Calculated properties

Compound & Symmetry & Theory & Result \\
\hline
orthorhombic HfRu$_2$Se$_6$ & Pnnm & r²SCAN+rVV10 & cell volume (18 atoms) 365.9 Å³ \\
cubic CsRbV$_2$N$_4$ & F-43m & HSE06 & unit-cell volume 560.2 Å³; number of formula units Z 4 \\
tetragonal TiIr & - & SevenNet-0 (machine-learned potential) & cell volume 30.30 Å³; number of formula units Z 1 \\
demicheleite-(Br) (BiSBr) & - & PET-OMAD-S+D3(BJ) (machine-learned potential) & conventional cell volume 298.2 Å³; number of atoms in the cell 12; volume per atom 24.85 Å³ \\
monoclinic BiTaCl$_8$ & P2 & PET-OMat-S+D3(BJ) (machine-learned potential) & unit cell volume 292.0 Å³; number of formula units Z 1; volume per atom 29.20 Å³ \\
rhombohedral Sc$_6$YBiO$_{12}$ & R-3 & r2SCAN & volume of the unit cell (hexagonal axes) 779.5 Å³; number of formula units Z 3; volume per atom 12.99 Å³ \\
tetragonal GeSb$_2$Se$_4$ & I-4m2 & RPBE & cell volume (14 atoms) 398.8 Å³ \\
monoclinic BaSrAsSbO$_6$ & Cm & PBEsol & cell volume V (Z = 2) 273.2 Å³ \\
monoclinic LuSeO$_3$F & P2$_1$/m & PBEsol & cell volume V (Z = 2) 189.7 Å³ \\
rock-salt InP & Fm-3m & GFN1-xTB (tight binding) & volume of the unit cell 160.0 Å³; number of formula units Z 4 \\
trigonal Ti$_6$NbV$_7$S$_{26}$ & P-3 & r2SCAN & volume of the unit cell 756.8 Å³; number of formula units Z 1 \\
Cu6ZnSn & Fm-3m & r2SCAN & unit cell volume 415.0 Å³; number of atoms in the cell 32 \\